{"compound": "Sr3AuN", "space_group": "Pm-3m", "method": "r2SCAN+rVV10", "bulk elastic modulus [GPa]": 47}
{"compound": "Mn1 Pt2 Sr2", "space_group": "#71", "method": "DFT-r2SCAN", "mean atoms-in-molecules (AIM) basin volume for Sr [Å^3]": 19.5, "mean atoms-in-molecules (AIM) basin volume for Mn [Å^3]": 19.9, "mean atoms-in-molecules (AIM) basin volume for Pt [Å^3]": 30.5}
{"compound": "W2Ru2Cu3Ni", "space_group": "Fmmm", "method": "DFT-HSE06", "average DOS within approximately ±0.4 eV of the Fermi level [states/eV per atom]": 0.507, "G_Hill [GPa]": 60.67, "Young's modulus E in the Hill approximation [GPa]": 168.1, "Poisson's ratio νH in the Hill approximation": 0.385, "longitudinal acoustic velocity (polycrystalline average) [km/s]": 4.990, "vt (polycrystal) [km/s]": 2.155}
{"compound": "chromium(III) carbodiimide", "space_group": "#167", "method": "DFT-r2SCAN", "Cr-projected ⟨ωph⟩ [cm⁻¹]": 288, "C-projected ⟨ωph⟩ [cm⁻¹]": 867, "N-projected ⟨ωph⟩ [cm⁻¹]": 626}
{"compound": "Sr2AuGa3", "space_group": "P-6m2", "method": "DFT-r2SCAN", "local magnetic moment on Sr [Bohr magnetons]": 0.04, "local magnetic moment on Au [Bohr magnetons]": 0.03}
{"compound": "Cr1 V1 Zr1", "space_group": "#74", "method": "DFT-r2SCAN", "remark": "metallic, and in good metals electrons carry most of the heat", "ratio of bulk modulus to shear modulus": 4.15, "longitudinal wave speed cL [km/s]": 4.51, "sound velocity vT (shear mode) [km/s]": 1.93, "average speed of sound [km/s]": 2.18, "Debye characteristic temperature [K]": 255, "theoretical minimum κL [W/(m K)]": 0.72}
{"compound": "In4S5", "space_group": "P-3m1", "method": "DFT-PBEsol", "enthalpy of formation [eV per atom]": -0.53}
{"compound": "Cs2 Ho1 I6 Na1", "space_group": "#87", "method": "r2SCAN+rVV10", "effective mass of electrons [m_0]": 1.60}
{"compound": "junction between BiScO₃ and SrHfₓSn₁₋ₓO₃ (x = 0.5), strained to BiScO₃ (001)", "method": "a dielectric-dependent hybrid with spin–orbit coupling", "valence-band edge of BiScO₃ above that of SrHf₀.₅Sn₀.₅O₃ [eV]": 1.418, "calculated band gap of BiScO₃ [eV]": 3.488, "calculated band gap of SrHf₀.₅Sn₀.₅O₃ [eV]": 6.879}
{"compound": "K2 Te4 Zn3", "space_group": "#72", "method": "r2SCAN+rVV10", "magnetic moment [μ_B/atom]": 0.00}
{"compound": "C4A3", "space_group": "#217", "method": "DFT-r2SCAN", "electron effective mass mn* (density of states) [m_0]": 0.48, "effective density of states in the conduction band at 300 K [cm⁻³]": 8.3e+18, "energy difference between the first and second conduction bands [eV]": 2.27, "valence-band density-of-states effective mass [m_0]": 36, "valence band effective density of states Nv at 300 K [cm⁻³]": 5.4e+21, "VB1–VB2 splitting [eV]": 0.00}
{"compound": "Na2PbI4", "space_group": "Cmmm", "system": "Pb on Na's site", "method": "DFT-HSE06", "transition level (+/−) above Ev [eV]": 2.74, "transition level (+/−) below Ec [eV]": 0.82, "double acceptor level (−/2−) above Ev [eV]": 3.09, "double acceptor level (−/2−) below Ec [eV]": 0.47, "triple acceptor level (2−/3−) above Ev [eV]": 3.51, "triple acceptor level (2−/3−) below Ec [eV]": 0.06}
{"compound": "Zn2Al2N2SO", "space_group": "Pm", "method": "DFT-PBEsol", "lowest zone-centre optic mode frequency (negative when imaginary) [cm⁻¹]": 73.24}
{"compound": "Au4 Ca1 Cd2", "space_group": "#139", "method": "DFT-r2SCAN", "small-sphere absorption in water over the 400–700 nm range [μm²/μm³]": 20, "small-sphere absorption in water over the 700–1350 nm range [μm²/μm³]": 4.3}
{"compound": "Au1 C1 Hf2", "space_group": "#166", "method": "DFT-r2SCAN", "wavelength at the reflectance minimum [nm]": 400, "reflectance R(λ_dip) [%]": 33}
{"compound": "Cr1 Ga1 Mg1 O4", "space_group": "#91", "method": "DFT-HSE06", "highest Cr on-site moment magnitude within atom-centered spheres [Bohr magnetons]": 2.45}
{"compound": "Au2 Ga1 Ni1", "space_group": "#47", "method": "DFT-r2SCAN", "mean atomic volume [Å³ per atom]": 15.2}
{"compound": "ilmenite-type zinc metatitanate", "space_group": "#148", "method": "the Bethe-Salpeter equation (on r2SCAN's bands)", "BSE-calculated electron–hole binding energy of the lowest-lying spin-singlet exciton [eV]": 0.558, "E(S1) − E(T1) [meV]": 138.1, "lowest bright exciton oscillator strength for optimally polarised light [per nm³]": 0.4, "total oscillator strength of the lowest bright exciton [per nm³]": 0.119, "energy spacing from the lowest singlet exciton (S1) to the first nondark one [meV]": 14, "offset of the lowest optically bright exciton above S1 [meV]": 52}
{"compound": "Y5AsS4", "space_group": "Immm", "method": "DFT-r2SCAN", "mean atoms-in-molecules (AIM) basin volume for Y [Å^3]": 15.4, "mean atoms-in-molecules (AIM) basin volume for As [Å^3]": 31.6, "mean atoms-in-molecules (AIM) basin volume for S [Å^3]": 27.5}
{"compound": "Mo14 V1 Zr1", "space_group": "#65", "method": "DFT-r2SCAN", "mean atoms-in-molecules (AIM) basin volume for Zr [Å^3]": 12.9, "mean atoms-in-molecules (AIM) basin volume for V [Å^3]": 11.5, "mean atoms-in-molecules (AIM) basin volume for Mo [Å^3]": 16.3}
{"compound": "Al5 Cu2 La1", "space_group": "#71", "method": "DFT-r2SCAN", "bulk elastic modulus [GPa]": 95}
{"compound": "Ni1 Pt1 Ti4", "space_group": "#123", "method": "DFT-r2SCAN", "elastic tensor component C33 [GPa]": 202.2, "elastic tensor component C44 [GPa]": 82.17, "Poisson's ratio νH in the Hill approximation": 0.316, "longitudinal acoustic velocity (polycrystalline average) [km/s]": 5.562, "vt (polycrystal) [km/s]": 2.884, "Debye temperature derived from elastic moduli [K]": 388.1}
{"compound": "Ge1 In2 Li2 Se6", "space_group": "#9", "method": "r2SCAN+rVV10", "ratio of bulk modulus to shear modulus": 1.71, "longitudinal wave speed cL [km/s]": 3.23, "sound velocity vT (shear mode) [km/s]": 1.85, "average speed of sound [km/s]": 2.06, "Debye characteristic temperature [K]": 207, "theoretical minimum κL [W/(m K)]": 0.44}
{"compound": "scandium carbodiimide", "space_group": "#167", "method": "r2SCAN+rVV10", "total IR intensity per unit volume between 1800 and 2500 cm⁻¹ [km/mol per Å³]": 113.93}
{"compound": "rock-salt magnesium sulphide", "space_group": "#225", "system": "substitutional copper impurity at the magnesium site", "method": "r2SCAN with HSE06 band edges", "luminescence band width at 300 K for capture of an electron by the defect with charge 0 [eV]": 0.45}
{"compound": "Au1 Cu1 Sc1 Zn1", "space_group": "#216", "method": "DFT-r2SCAN", "reflectance at 450 nm [%]": 34, "reflectance at 550 nm [%]": 49, "reflectance at 633 nm [%]": 73, "reflectance at 650 nm [%]": 75}
{"compound": "Ni1 Zn2 Zr1", "space_group": "#216", "method": "DFT-r2SCAN", "enthalpy of formation [eV per atom]": -0.34}
{"compound": "YCmS₃", "space_group": "#63", "method": "DFT-r2SCAN", "net magnetisation [μB per formula unit]": 0.00}
{"compound": "Al8 Mo2 Nb1", "space_group": "#12", "method": "r2SCAN+D3(BJ)-ATM+SOC", "calculated energy gap [eV]": 0.00}
{"compound": "Ba3 O20 Si4 Te1 Zn6", "space_group": "#12", "system": "n-type conduction", "method": "r2SCAN with spin–orbit coupling", "S (300 K, doping 1e+18 cm⁻³) [uV/K]": -388, "S (300 K, doping 1e+19 cm⁻³) [uV/K]": -199, "S (300 K, doping 1e+20 cm⁻³) [uV/K]": -62}
{"compound": "Hg1 Li1 Rb1 Te1", "space_group": "#216", "method": "B3LYP", "optical absorption threshold at 10 per micron [eV]": 2.880, "reflectance R at λ = 589 nm [%]": 24.14, "589 nm refractive index": 2.932, "k (589 nm)": 0.000, "193 nm refractive index": 2.273, "k (193 nm)": 1.129}
{"compound": "In1 Na1 Se2", "space_group": "#166", "method": "DFT-r2SCAN", "specific heat capacity at constant volume cV (T = 298 K) [kJ/(kg K)]": 0.326}